DFT results

trigonal rubidium potassium platinum carbide (RbKPtC2) (P3m1, No. 156); PET-OMAD-S (machine-learned potential); unit cell volume: 122.7 Å³; number of formula units Z: 1
rhombohedral GeSiC2 (R3m, No. 160); PET-OMAD-S (machine-learned potential); unit cell volume (hexagonal axes): 137.8 Å³; number of formula units Z: 3
monoclinic zirconium titanium tin telluride (ZrTiSn2Te8) (P2/m, No. 10); LDA; unit cell volume: 353.8 Å³; number of formula units Z: 1
hexagonal Fe3Pt intermetallic (P6_3/mmc, No. 194); r2SCAN; unit cell volume: 106.0 Å³; number of atoms in the cell: 8
tetragonal potassium copper gallium arsenide (K2CuGaAs2) (P4_2/m, No. 84); r2SCAN+rVV10; unit cell volume (12 atoms): 321.6 Å³
Y9C (R-3m); r2SCAN; unit cell volume (hexagonal axes): 1831 Å³; number of atoms in the cell: 60
tetragonal cadmium platinum phosphide (CdPt5P) (P4/mmm, No. 123); PBEsol; unit cell volume: 108.1 Å³; number of formula units Z: 1
tetragonal ceria (CeO2) (I4_1/amd, No. 141); MACE-MPA-0 (machine-learned potential); unit cell volume: 219.2 Å³; number of formula units Z: 4; volume per atom: 18.26 Å³
hexagonal manganese telluride (MnTe) (P6_3/mmc, No. 194); LDA; unit cell volume: 85.89 Å³; number of atoms in the cell: 4; volume per atom: 21.47 Å³
orthorhombic sodium gadolinium titanium oxide (NaGdTi2O6) (Pmn2_1, No. 31); r2SCAN+U; unit cell volume: 222.8 Å³; number of atoms in the cell: 20
triclinic tin molybdenum telluride (Sn2MoTe5) (P-1, No. 2); r2SCAN+rVV10; unit cell volume (Z = 8): 1923 Å³
orthorhombic sodium copper arsenide (Na2CuAs) (Cmcm, No. 63); r2SCAN; unit cell volume (16 atoms): 331.2 Å³; volume per atom: 20.70 Å³
tetragonal cesium tetrafluoromanganate(II) (Cs2MnF4) (I4/mmm, No. 139); WC; unit cell volume (14 atoms): 262.6 Å³; volume per atom: 18.76 Å³
cubic TmPd2Pb intermetallic (Fm-3m, No. 225); r2SCAN; unit cell volume (16 atoms): 311.8 Å³
trigonal GaAlAsSb (P3m1, No. 156); PET-OMAD-S (machine-learned potential); unit cell volume: 102.4 Å³; number of formula units Z: 1
CaY2Ag2Au (I4mm); PBEsol; unit cell volume: 554.4 Å³; number of formula units Z: 4
trigonal yttrium aluminum sulfide (Y6Al3S14) (P3, No. 143); r2SCAN; unit cell volume (23 atoms): 487.4 Å³
cubic Pb2TiGeO6 (Fm-3m, No. 225); HSE06; unit cell volume: 465.6 Å³; number of atoms in the cell: 40
orthorhombic thallium titanium vanadium oxide (TlTiVO5) (Pna2_1, No. 33); r2SCAN+U; unit cell volume: 976.0 Å³; number of formula units Z: 8; volume per atom: 15.25 Å³
Lu3Sb2Te (P63/mmc); r2SCAN; unit cell volume: 337.1 Å³; number of formula units Z: 2; volume per atom: 28.09 Å³
V2Se3 (R-3c); r2SCAN; unit cell volume (hexagonal axes): 554.8 Å³; number of atoms in the cell: 30
tetragonal Au4Sn intermetallic (I4/m, No. 87); PET-OMAD-S (machine-learned potential); unit cell volume: 180.7 Å³; number of formula units Z: 2
beta-tin; optB88-vdW; unit cell volume: 114.1 Å³; number of atoms in the cell: 4
Mg2SSe (P3m1); PET-OMat-S (machine-learned potential); unit cell volume: 99.84 Å³; number of atoms in the cell: 4
CaF2-type nickel disilicide; r2SCAN; unit cell volume: 156.0 Å³; number of atoms in the cell: 12
monoclinic lanthanum nickel oxide (La2Ni2O5) (C2/c, No. 15); PBEsol (remark: doubtful); unit cell volume: 435.2 Å³; number of atoms in the cell: 36
fluorite cadmium fluoride; MACE-MPA-0 (machine-learned potential); unit cell volume (Z = 4): 165.7 Å³
ZrOS (P-4m2); LDA (remark: doubtful: it relaxed to a cell whose proportions differ from the given one's by over 8%); unit cell volume (6 atoms): 107.0 Å³
Fe2Ni2Tl (R-3m); PBEsol; unit cell volume (hexagonal axes): 194.6 Å³; number of atoms in the cell: 15
monoclinic mercury lead chloride (HgPb2Cl4) (C2/m, No. 12); r2SCAN; unit cell volume: 509.0 Å³; number of formula units Z: 2; volume per atom: 36.36 Å³
In2B2N3As (Cm); PBE; unit cell volume: 208.5 Å³; number of atoms in the cell: 16
β-tin silicon; r2SCAN+rVV10; unit cell volume (4 atoms): 60.74 Å³